DFT results

Formula	Space group	Theory	Result
Mg₂AsN₃	No. 36	DFT-r2SCAN	switching barrier upper bound 128 meV/atom; polar well depth upper bound 128 meV/atom; ideal switching field upper bound 28.9 MV/cm; non-polar reference's energy above the crystal 128 meV/atom
FeGa₂SnO₆	No. 1	r2SCAN+U	switching barrier upper bound 162 meV/atom